Simulation summary

Compound & Symmetry & Functional & Unit cell volume (Z = 4) [Å³] & Volume per atom [Å³] \\
\hline
KNi2B2 & Cmcm, no. 63 & r2SCAN & 329.6 & 16.48 \\